First-principles data

| Formula | Symmetry | Theory | Result |
|---|---|---|---|
| Fe2NiRh | Pmmm | r2SCAN meta-GGA | site moments (Fe) 3.25 μB; site moments (Ni) 0.91 μB; site moments (Rh) 0.88 μB |
| B4Cr3O12Sr | R32 | r²SCAN+U | site moments (Cr) 2.22 μB |